First-principles data

We ran r2SCAN meta-GGA on NiPdGe in P-62m and found that its modulus of rigidity is 54 GPa and its Young's modulus E is 146 GPa.

When Mg2Ni3Si2 in Pmma is calculated with r2SCAN meta-GGA, the modulus of rigidity is 59.3 GPa, the Young's modulus E is 146 GPa, the Poisson ratio (ν) is 0.23, the theoretical density is 4.72 g cm⁻³, the hydrostatic bulk modulus is 88.0 GPa and the universal anisotropy index A^U is 0.48.

When Tm2CuB4O10 in P21/c is calculated with r2SCAN meta-GGA, the modulus of rigidity is 123 GPa, the Young's modulus E is 308 GPa, the Poisson ratio (ν) is 0.26, the theoretical density is 6.69 g cm⁻³, the hydrostatic bulk modulus is 208 GPa and the universal anisotropy index A^U is 0.09.

We ran r2SCAN+rVV10 on C10H22N4O10 in C2 and found that its modulus of rigidity is 7.4 GPa, its Young's modulus E is 20.6 GPa, its Poisson ratio (ν) is 0.39, its theoretical density is 1.53 g cm⁻³, its hydrostatic bulk modulus is 29.9 GPa and its universal anisotropy index A^U is 5.9.

When Mn3Si in Pm-3n is calculated with DFT (PBEsol), the modulus of rigidity is 113 GPa and the Young's modulus E is 294 GPa.

We ran r2SCAN+rVV10 on MgHg2Cd8RuS12 in P1 and found that its modulus of rigidity is 15 GPa and its Young's modulus E is 43 GPa.

When Ca4Ag3Si in R-3m is calculated with r2SCAN meta-GGA, the modulus of rigidity is 24.5 GPa, the Young's modulus E is 61.9 GPa, the Poisson ratio (ν) is 0.26, the theoretical density is 4.35 g cm⁻³, the hydrostatic bulk modulus is 43.3 GPa and the universal anisotropy index A^U is 0.28.

We ran r2SCAN meta-GGA on HfFeIn5 in P4/mmm and found that its modulus of rigidity is 33.1 GPa, its Young's modulus E is 87.2 GPa, its Poisson ratio (ν) is 0.32, its theoretical density is 8.98 g cm⁻³, its hydrostatic bulk modulus is 79.2 GPa and its universal anisotropy index A^U is 0.16.

We ran r2SCAN+U on NaFe(SO4)F·2H2O in P2_1/m and found that its modulus of rigidity is 18.0 GPa, its Young's modulus E is 47.7 GPa, its Poisson ratio (ν) is 0.32, its theoretical density is 2.73 g cm⁻³, its hydrostatic bulk modulus is 42.2 GPa and its universal anisotropy index A^U is 1.7.

We ran r2SCAN meta-GGA on Ti4IrZn in P4/mmm and found that its modulus of rigidity is 79.9 GPa, its Young's modulus E is 204 GPa, its Poisson ratio (ν) is 0.27, its theoretical density is 7.92 g cm⁻³, its hydrostatic bulk modulus is 149 GPa and its universal anisotropy index A^U is 1.2.

When Na2HgPb in Cmcm is calculated with r2SCAN meta-GGA, the modulus of rigidity is 11.2 GPa, the Young's modulus E is 27.9 GPa, the Poisson ratio (ν) is 0.25, the theoretical density is 6.55 g cm⁻³, the hydrostatic bulk modulus is 18.5 GPa and the universal anisotropy index A^U is 0.22.

When AcNiC2 in P4_1 is calculated with r2SCAN meta-GGA, the modulus of rigidity is 57 GPa and the Young's modulus E is 148 GPa.